YScCu2O2Se2 (P4mm), neutral Cu-on-Se antisite (site 2 of 2), 32-atom cell, from the pure elements by HSE06 (remark: doubtful: it includes the strain energy of another functional's geometry) -> defect formation energy 3.96 eV
MgZnO2 (Cm), neutral O vacancy (site 1 of 6), 36-atom cell, from the pure elements by r2SCAN -> defect formation energy 5.90 eV
AlFe2Ti3 (P4/mmm), neutral Fe antisite on the Ti site (13-fold site), 24-atom cell, from the pure elements by mBEEF (remark: doubtful: it includes the strain energy of another functional's geometry) -> defect formation energy 0.37 eV
WAl5 (P-1), neutral Al vacancy (next to 9 Al and 3 W), 36-atom cell, W-rich by PBEsol -> defect formation energy 1.06 eV
Mo3WSe6Te2 (P-6m2), neutral W antisite on the Mo site (site 1 of 2), 36-atom cell, from the pure elements by PET-OMat-S (machine-learned potential) (remark: doubtful: it includes the strain energy of another functional's geometry) -> defect formation energy 0.41 eV
MnTiGe (P-62m), neutral Ti-site vacancy, Ti-rich by r2SCAN -> defect formation energy 3.28 eV
Sr3As4 (Fdd2), neutral Sr-site vacancy, site 8a at 0 0 0, Sr-rich by r²SCAN+rVV10 -> defect formation energy 4.82 eV
Al8Mg3Ca (P3m1), neutral Al-site vacancy (site 4 of 4), 36-atom cell, from the pure elements by rSCAN (remark: doubtful: it includes the strain energy of another functional's geometry) -> defect formation energy 0.62 eV
InGa5P3As3 (P3m1), neutral Li interstitial, 36-atom cell, from the pure elements by r²SCAN+D3(BJ) -> defect formation energy 0.50 eV
Al6GaP6As (R3m), neutral As antisite on the P site (site 6 of 6), 42-atom cell, from the pure elements by optB86b-vdW (remark: doubtful: it includes the strain energy of another functional's geometry) -> defect formation energy 0.38 eV
AlGa5N6 (C222), neutral N interstitial, 24-atom cell, from the pure elements by HSE06 (remark: doubtful: it includes the strain energy of another functional's geometry) -> defect formation energy 5.00 eV
ZnCaSi3O8 (P-1), neutral Si-site vacancy, site 2i at 0.37 0.72 0.22, Si-rich by r2SCAN -> defect formation energy 12.52 eV
CdZnTe2 (R3m), neutral Te vacancy, site 3a at 0 0 0.62, Te-rich by r²SCAN+rVV10 -> defect formation energy 2.10 eV
SnO (Cmce), neutral O-site vacancy, O-rich by r²SCAN+rVV10 (remark: Another defect let the crystal relax to a form that is 35 meV per atom lower, so the crystal is unstable at 0 K, and these numbers are for the undistorted form) -> defect formation energy 3.88 eV
InSc3S6 (I41/amd), neutral S-site vacancy, S-rich by r2SCAN -> defect formation energy 2.58 eV
Mg4Ni5Sn6 (Cm), neutral Mg vacancy (site 3 of 4), 45-atom cell, from the pure elements by PET-MAD-S 1.6 (machine-learned potential) -> defect formation energy 1.94 eV
Cu4CaP2 (P42/mnm), neutral P-site vacancy, P-rich by r2SCAN -> defect formation energy 2.26 eV
Mo3NbSSe7 (P3m1), neutral Cu interstitial, 36-atom cell, from the pure elements by PET-OMat-S (machine-learned potential) (remark: doubtful: it includes the strain energy of another functional's geometry) -> defect formation energy 0.50 eV
AlTa2C MAX phase, neutral Al-site vacancy, Al-rich by r2SCAN -> defect formation energy 2.95 eV
Al2WTi4C3 (R3m), neutral Al-site vacancy (next to 6 Al and 6 Ti), 40-atom cell, from the pure elements by r²SCAN+SOC (remark: doubtful: it includes the strain energy of another functional's geometry) -> defect formation energy 3.19 eV
Bi2AlGa (R3m), neutral H interstitial, 28-atom cell, from the pure elements by r²SCAN+SOC (remark: doubtful: it includes the strain energy of another functional's geometry) -> defect formation energy 1.30 eV
Co2AlGe (P4/mmm), neutral Al-on-Co antisite, 32-atom cell, from the pure elements by SevenNet-0 (machine-learned potential) (remark: doubtful: it relaxed to a cell whose proportions differ from the given one's by over 8%) -> defect formation energy 1.77 eV
CaSrSi (Pnma), neutral Ca-site vacancy, Ca-rich by r2SCAN -> defect formation energy 2.67 eV
PdLiH (P4/mmm), neutral O interstitial, 48-atom cell, from the pure elements by PBEsol -> defect formation energy -2.30 eV
ZnPbTe2, neutral Te-site vacancy (next to 3 Pb) in a sheet, 36-atom cell, from the pure elements by HSE06 (remark: doubtful: it includes the strain energy of another functional's geometry) -> defect formation energy 1.98 eV
Ag3PdSc3O8 (C2/m), neutral Sc-site vacancy (site 2 of 2), 30-atom cell, from the pure elements by HSE06 (remark: doubtful: it includes the strain energy of another functional's geometry) -> defect formation energy 13.39 eV
chalcopyrite CdGeP2 (I-42d), neutral Ge-site vacancy, Ge-rich by r2SCAN (remark: ends as P on Ge's site beside a vacancy of P) -> defect formation energy 1.83 eV
GaFe6Si (P4/mmm), neutral Si-site vacancy, Si-rich by r2SCAN (remark: ends as Fe on Si's site beside a vacancy of Fe) -> defect formation energy 2.00 eV
Ga5In3N8 (Cm), neutral N-site vacancy (site 4 of 6), 32-atom cell, from the pure elements by r2SCAN -> defect formation energy 2.70 eV
Zn4PdPt2 (I4/mmm), neutral Zn antisite on the Pt site, 28-atom cell, from the pure elements by r2SCAN -> defect formation energy 1.46 eV
ZnMgS2 (P-4m2), neutral Zn-site vacancy, Zn-rich by r2SCAN -> defect formation energy 4.93 eV
BiGa2Al(BO3)4 (C2), neutral B vacancy, site 4c at 0.22 0.28 0.06, B-rich by r2SCAN -> defect formation energy 9.14 eV